Within r²SCAN, Al2Ti2SnGeSiO13 (space group P3) is found to have a low-frequency dielectric constant of 11.7. Within r²SCAN, YNbAl4 (space group F-43m) is found to have a shear modulus of elasticity of 84.8 GPa, a Young modulus of 204 GPa, a transverse contraction ratio of 0.20, a D_calc of 4.49 g cm⁻³, a bulk modulus B of 113 GPa and a universal anisotropy of 0.01. Pt2SbS6 (space group C2/m) was studied in r2SCAN+rVV10, where its worst-axis ρ0λ equals 209 ×10⁻¹⁶ Ω m². Within PBE0, a Zn–Al defect pair (Zn_Sn–Al_Sn) in rutile SnO2 (space group P42/mnm) is found to have a charge-state transition level (−2/−3) referenced to the VBM of 2.56 eV. C5H2Br2S3 (space group P21/c) was studied in r2SCAN+rVV10, where its average Bader volume per C atom equals 9.7 Å³, its average Bader volume per H atom equals 6.5 Å³, its average Bader volume per S atom equals 26.0 Å³ and its average Bader volume per Br atom equals 33.9 Å³. Within GGA-PBEsol, TlZnInI2Br4 (space group C2) is found to have a calculated band gap Eg of 1.92 eV. Within r2SCAN+D3(BJ), Mg3Hg4Se7 (magnesium mercury selenide) (space group R3m) (ordering with R3m symmetry, 29% of pairs unlike) is found to have a formation energy from the elements of -0.75 eV/atom. Within r2SCAN+rVV10, Cs3PbHg2Cl9 (cesium lead mercury chloride) (space group P-3m1) is found to have a hull distance of 7 meV/atom, a cohesion energy of 2.86 eV/atom, a D_calc of 4.70 g cm⁻³ and an energy of formation including the spin-orbit interaction of -1.584 eV/atom. Within r2SCAN with spin–orbit coupling, n-type carriers in CuAu-ordered CuAlS2 is found to have a largest ratio of power factor to scattering time at 300 K with a thermopower of at least 100 μV/K in magnitude of 2.9 ×10¹⁰ W/(m K² s) and a largest ratio of power factor to scattering time at 600 K with a thermopower of at least 100 μV/K in magnitude of 21 ×10¹⁰ W/(m K² s). hexagonal YInO3 (space group P63cm) was studied in r²SCAN, where its D_calc equals 5.97 g cm⁻³, its ΔE vs. competing phases equals 4 meV/atom and its cohesion energy equals 5.87 eV/atom. Within r²SCAN, La2PdSi (lanthanum palladium silicide) (space group Amm2) is found to have a volume of 26.3 Å3/atom. CuInGa4Se8 (copper indium gallium selenide) (space group P-42m) was studied in r²SCAN, where its lowest Γ-point phonon frequency excluding acoustic modes (imaginary reported as negative) equals 50.72 cm^-1, its lattice thermal conductivity at 300 K, averaged over x, y and z equals 6.302 W/mK, its κph(300 K) perpendicular to the c axis equals 6.974 W/mK, its c-axis phonon thermal conductivity κph at T = 300 K equals 4.957 W/mK and its directionally averaged lattice thermal conductivity at 300 K without isotope scattering equals 6.417 W/mK. intermetallic CaPtIn (space group Pnma) was studied in r2SCAN, with independent particles, where its extinction coefficient k of the film at 365 nm equals 2.43 and its thin-film refractive index (n) at λ = 365 nm equals 1.73. Within r2SCAN+rVV10 with HSE06 band edges, a Zn-on-Er antisite in CsErZnSe3 (cesium erbium zinc selenide) (space group Cmcm) (growth conditions giving the lowest defect formation energy) is found to have a formation energy (charge +1, Fermi level at VBM) of 1.06 eV, a formation energy (charge 0, Fermi level at VBM) of 1.16 eV and a formation energy (charge -1, Fermi level at VBM) of 1.99 eV. Within r²SCAN, a (001) slab of intermetallic GdAl (space group Cmcm) (Gd2Al termination above Al) is found to have a workfunction of 3.28 eV. A (100) slab of NdPaC2 (neodymium protactinium carbide) (space group P2/m) was studied in r²SCAN, where its workfunction equals 2.50 eV.